{"formula": "Ti3Au4", "sg": "I4/mmm", "xc": "DFT (r2SCAN)", "E above hull [meV atom⁻¹]": 8, "energy of cohesion [eV per atom]": 4.44, "DOS at the Fermi level [per eV per atom]": 0.49, "γ_bare [mJ/(mol K²)]": 8.12, "crystallographic density D_x [g/cm^3]": 13.11, "ΔH_f (incl. SOC) [eV per atom]": -0.505}
{"formula": "YPdSi", "sg": "Pmmn", "xc": "DFT (r2SCAN)", "E above hull [meV atom⁻¹]": 0.0, "energy of cohesion [eV per atom]": 5.35, "DOS at the Fermi level [per eV per atom]": 0.29, "γ_bare [mJ/(mol K²)]": 2.07, "crystallographic density D_x [g/cm^3]": 6.60}
{"formula": "Ba3LaZn4", "sg": "P4/mmm", "xc": "DFT (r2SCAN)", "E above hull [meV atom⁻¹]": 55, "energy of cohesion [eV per atom]": 2.19, "DOS at the Fermi level [per eV per atom]": 0.63, "γ_bare [mJ/(mol K²)]": 11.84, "crystallographic density D_x [g/cm^3]": 5.31}
{"formula": "Mg4Pd2PtAg", "sg": "R-3m", "xc": "DFT (r2SCAN)", "E above hull [meV atom⁻¹]": 13, "energy of cohesion [eV per atom]": 3.59, "DOS at the Fermi level [per eV per atom]": 0.31, "γ_bare [mJ/(mol K²)]": 5.92, "crystallographic density D_x [g/cm^3]": 7.86, "ΔH_f (incl. SOC) [eV per atom]": -0.623}
{"formula": "CsCo2Se3", "sg": "Cmcm", "xc": "r2SCAN+rVV10", "E above hull [meV atom⁻¹]": 37, "energy of cohesion [eV per atom]": 3.76, "DOS at the Fermi level [per eV per atom]": 0.19, "γ_bare [mJ/(mol K²)]": 2.64, "crystallographic density D_x [g/cm^3]": 5.10}
{"formula": "LaAg7Ga5", "sg": "Imm2", "xc": "DFT (r2SCAN)", "E above hull [meV atom⁻¹]": 66, "energy of cohesion [eV per atom]": 3.10, "DOS at the Fermi level [per eV per atom]": 0.30, "γ_bare [mJ/(mol K²)]": 9.4, "crystallographic density D_x [g/cm^3]": 8.79}
{"formula": "Pd5AgGe2", "sg": "Immm", "xc": "DFT (r2SCAN)", "E above hull [meV atom⁻¹]": 92, "energy of cohesion [eV per atom]": 4.22, "DOS at the Fermi level [per eV per atom]": 0.34, "γ_bare [mJ/(mol K²)]": 6.40, "crystallographic density D_x [g/cm^3]": 10.38}
{"formula": "Y2MgHf", "sg": "P4/mmm", "xc": "DFT (r2SCAN)", "E above hull [meV atom⁻¹]": 94, "energy of cohesion [eV per atom]": 4.04, "DOS at the Fermi level [per eV per atom]": 0.51, "γ_bare [mJ/(mol K²)]": 4.80, "crystallographic density D_x [g/cm^3]": 5.76, "ΔH_f (incl. SOC) [eV per atom]": 0.035}
{"formula": "RuIr3", "sg": "Pm-3m", "xc": "DFT (r2SCAN)", "E above hull [meV atom⁻¹]": 3, "energy of cohesion [eV per atom]": 6.96, "DOS at the Fermi level [per eV per atom]": 0.83, "γ_bare [mJ/(mol K²)]": 7.80, "crystallographic density D_x [g/cm^3]": 20.08, "ΔH_f (incl. SOC) [eV per atom]": -0.043}
{"formula": "Cu2Zn8Al", "sg": "C2/m", "xc": "DFT (r2SCAN)", "E above hull [meV atom⁻¹]": 79, "energy of cohesion [eV per atom]": 2.11, "DOS at the Fermi level [per eV per atom]": 0.26, "γ_bare [mJ/(mol K²)]": 6.7, "crystallographic density D_x [g/cm^3]": 7.44}
{"formula": "Mo4GaSnC2", "sg": "P-6m2", "xc": "DFT (r2SCAN)", "E above hull [meV atom⁻¹]": 110, "energy of cohesion [eV per atom]": 5.52, "DOS at the Fermi level [per eV per atom]": 0.59, "γ_bare [mJ/(mol K²)]": 11.04, "crystallographic density D_x [g/cm^3]": 8.84, "ΔH_f (incl. SOC) [eV per atom]": -0.037}
{"formula": "Y3SnC", "sg": "Pm-3m", "xc": "DFT (r2SCAN)", "E above hull [meV atom⁻¹]": 0.0, "energy of cohesion [eV per atom]": 5.43, "DOS at the Fermi level [per eV per atom]": 0.44, "γ_bare [mJ/(mol K²)]": 5.15, "crystallographic density D_x [g/cm^3]": 5.66, "ΔH_f (incl. SOC) [eV per atom]": -0.780}